Simulation summary

Crystal & Space group & observed & Theory & Refractive index n_⊥ for polarisation normal to c & Index of refraction for c-polarized light \\
\hline
WMoSe3S & P-6m2, #187 & - & r2SCAN and r2SCAN+rVV10 & 3.869 & 2.506 \\
wurtzite BP & - & BP (F-43m): refractive index = 3.32 (at 488 nm, 298 K, Brewster angle); BP (zincblende, F-43m): refractive index = 3.1 (visible range) & r²SCAN & 2.916 & 3.004 \\